Computed values

Mg16TiAl12 (I-43m, #217); r2SCAN; states at the Fermi level: 0.46 per eV per atom